First-principles data

At the r2SCAN+U level, spinel MgMn2O4 [I41/amd] shows a distance to the convex hull of 0.0 meV/atom and a crystallographic density D_x of 4.30 g cm⁻³.
According to HSE06 with spin–orbit coupling, conduction-band electrons in K3SiF7 [P4/mbm] has a largest ratio of power factor to scattering time at room temperature of 3.1 ×10¹⁰ W/(m K² s), a largest ratio of power factor to scattering time at 600 K of 8.6 ×10¹⁰ W/(m K² s) and a largest ratio of power factor to scattering time at 900 K of 16 ×10¹⁰ W/(m K² s).
At the r2SCAN with spin–orbit coupling level, V2Mo3Cr2 [C2/m] shows an orbital magnetic moment of vanadium with spins along the b axis of -0.019 Bohr magnetons.
According to r2SCAN+rVV10, C15H11AgCl3N5O3 [P-1] has a pressure derivative of the band gap of -15.5 meV/GPa, a calculated ∂E_g/∂(ln V) of 0.25 eV, a calculated V(∂E_g^dir/∂V) of 0.22 eV and a bulk modulus (K) of 15.9 GPa.